Computed values

Calculations on Ga2GeBi [I-42d, No. 122] with r²SCAN+rVV10 yield a colour CIELAB (L*) of 63, a colour CIELAB (a*) of 4, a colour CIELAB (b*) of -1 and a colour CIELAB (C*) of 4. With r²SCAN+rVV10, we obtain for Hg3Te2Cl2 [I2_13, No. 199] an electron effective mass of 0.49 electron masses. Calculations on WMo2O6 [P42/mnm] (at 600 K) with r²SCAN+U yield a lattice thermal conductivity (a) of 12 W/(m K), a lattice thermal conductivity (b) of 12 W/(m K) and a lattice thermal conductivity (c) of 11 W/(m K). Calculations on the Ga2In6Sr3BaGe15(12-32) surface [R3, No. 146] with r2SCAN meta-GGA (remark: may be polar) yield a surface energy of 0.70 J/m². Calculations on hole-type charge carriers in MgSb2Te4 [R-3m, No. 166] with r²SCAN + SOC (remark: The undoped crystal's own electrons and holes change the coefficient by 10 μV/K or more up to 10¹⁸ per cm³ at 600 K and up to 10¹⁹ at 900 K, and the second set's often at heavier doping and lower temperature too. Those values, of which some even have their sign reversed, hang on the gap, and on giving electrons and holes the same relaxation time. r2SCAN usually makes a gap too narrow. HSE06 gives these bands a gap of 0.48 eV) yield a highest power factor over relaxation time (with a coefficient of at least 100 microvolt per K, 300 K) of 2.3 ×10¹⁰ W/(m K² s). With GGA-PBEsol, we obtain for NbSiSb [P4/nmm, No. 129] a lowest optical phonon at the zone centre (negative if imaginary) of 110.9 cm⁻¹. With r²SCAN+U, we obtain for CuMnFeO4 [P4122] a shear modulus of 63.5 GPa, a Young's modulus of 169 GPa, a Poisson ratio of 0.33, a density of 5.41 g/cm³, a hydrostatic bulk modulus of 169 GPa and a universal anisotropy index of 0.28. Calculations on Co3H [P6_3/mmc, No. 194] with r2SCAN meta-GGA yield a density of 8.74 g/cm³, a cohesive energy of 4.08 eV/atom and a states at Fermi level of 0.56 per eV per atom. With r2SCAN meta-GGA, we obtain for Pt2InSn [P-6m2] a plasma frequency of 7.34 eV, a rms Fermi velocity of 11.1 ×10⁵ m/s, a resistivity times mean free path of 10.3 ×10⁻¹⁶ Ω m², a lowest plasma frequency of 5.37 eV, a highest plasma frequency of 8.15 eV and a resistivity times mean free path along best axis of 8.50 ×10⁻¹⁶ Ω m². With r2SCAN meta-GGA, we obtain for Co at the Fe position (Co(Fe)) in Fe3Ge2 [C2/m, No. 12] (substituted fraction x = 1/18) a density of states within about 0.4 eV of the Fermi level of 0.486 states/eV per atom, a spin polarisation near the Fermi level of -12.65 %, a net spin moment of the cell of 39.88 μB and a largest spin moment on one atom of 2.537 μB. Calculations on Sn3P4 [P-43m, No. 215] ((111)-plane biaxial strain: +0.8%) with HSE06 hybrid DFT yield a calculated band gap of 1.53 eV. Calculations on HfSSe [P-3m1, No. 164] with r²SCAN+rVV10 yield a calculated smallest direct gap of 1.880 eV. With r²SCAN+rVV10, we obtain for La4Sb2Te [I-42d, No. 122] a plasma frequency of 1.85 eV, a rms Fermi velocity of 2.05 ×10⁵ m/s, a resistivity times mean free path of 30.8 ×10⁻¹⁶ Ω m², a lowest plasma frequency of 1.80 eV, a highest plasma frequency of 1.93 eV and a resistivity times mean free path along best axis of 28.6 ×10⁻¹⁶ Ω m². Calculations on Ba2IrPtAl4 [Amm2] with r2SCAN meta-GGA yield an elastic constant (C44) of 13.8 GPa, an elastic constant (C55) of 23.4 GPa and an elastic constant (C66) of 60.0 GPa. With GGA-PBEsol, we obtain for MoSbAs [C2/m, No. 12] a lowest optical phonon at the zone centre (negative if imaginary) of 100.6 cm⁻¹. With HSE06 + SOC, we obtain for electrons in HfP2O7 [Pa-3] a highest power factor over relaxation time (300 K) of 11 ×10¹⁰ W/(m K² s), a highest power factor over relaxation time (600 K) of 22 ×10¹⁰ W/(m K² s) and a highest power factor over relaxation time (900 K) of 25 ×10¹⁰ W/(m K² s). With r²SCAN+rVV10, we obtain for MoCsO3F [P4bm, No. 100] a magnetic moment of 0.00 μB per atom. With r2SCAN meta-GGA, we obtain for Pr5Ru3Al2 [I213] a reflectance (450 nm) of 56 %, a reflectance (550 nm) of 58 %, a reflectance (633 nm) of 55 % and a reflectance (650 nm) of 55 %. With TM, we obtain for PBiO5 [C2/c, No. 15] a formation energy of -1.52 eV per atom. Calculations on Nb3Ta2B6 [Cmmm, No. 65] with r2SCAN meta-GGA yield an interband ε2 (3 eV) of 15 and an interband ε2 (5 eV) of 12. Calculations on WNb3Te6Se2 [Imm2, No. 44] with r²SCAN+rVV10 yield an electrons per atom (filled shells, Nb 4d) of 4.3, a band centre from the Fermi level (filled shells, Nb 4d) of -2.25 eV, an electrons per atom (filled shells, W 5d) of 4.9, a band centre from the Fermi level (filled shells, W 5d) of -2.61 eV, an electrons per atom (filled shells, Te 5s) of 1.8 and a band centre from the Fermi level (filled shells, Te 5s) of -11.12 eV. With r2SCAN meta-GGA, we obtain for MgSrF4 [Cmc2_1, No. 36] a mean Bader basin volume (Sr) of 16.7 Å³, a mean Bader basin volume (Mg) of 4.4 Å³ and a mean Bader basin volume (F) of 14.6 Å³. Calculations on Zn2PtSr6 [P2_1/c, No. 14] with r2SCAN meta-GGA yield a site moments (Zn) of 0.09 μB. With r2SCAN meta-GGA, we obtain for Ag3CuZr8 [P4/mmm, No. 123] a states at the Fermi level of 0.56 per eV per atom.